Calculated properties

## hcp Ru (P63/mmc), -2% uniaxial strain along [1-100]
r2SCAN results
mean transverse strain: 0.478 %